DFT results

FePt2Cd in P4/mmm
functional: PBEsol
remark: other calculations of this phase find no net moment
total magnetic moment: 3.50 μB per formula unit

VO2F·H2O in P1
functional: r2SCAN+D4
net moment per formula unit: 0.00 μB

CrNa₃O₃F₃ in No. 1
functional: r2SCAN+rVV10
magnetic moment per formula unit: 0.00 μB

Sc₄ZnC₂Bi in No. 187
functional: r2SCAN
net magnetic moment: 0.00 μB/formula unit

MgTi₂ in No. 194
functional: PBE
remark: another spin order may be lower
net moment: 1.21 μB/formula unit

InNiTi in No. 38
functional: PBE
remark: another spin order may be lower
magnetic moment per formula unit: 0.59 μB

Cs₃VMo₂S₆O₂₄ in No. 2
functional: r2SCAN+U
remark: the magnetic order is undecided
net magnetic moment: 8.00 μB per formula unit

RhLaC₂ in No. 76
functional: r2SCAN
net moment: 0.00 μB/formula unit